Simulation summary

Q: What does r2SCAN give for CsCuAl2Se4 in Ima2?
A: The cell volume V (32 atoms) is 1014 Å³.